Simulation summary

1. Ag₄Au₄Ga (space group I4/mmm, No. 139): r²SCAN real part of the relative permittivity at 633 nm -17, ε″(633 nm) 6.2
2. BCsN₂Na₂ (space group I4/mmm, No. 139): r²SCAN volume per atom 17 Å³ per atom
3. half-Heusler ScAuSn (space group F-43m), Sn vacancy, in the growth that favours it most: r²SCAN with HSE06 band edges defect formation energy at mid-gap 2.87 eV
4. Mg₂OS (space group Cmmm, No. 65), +5.4% shear strain between [010] and [100]: r²SCAN (remark: without LO-TO splitting) highest phonon wavenumber at q = 0 (without LO–TO splitting) 548 1/cm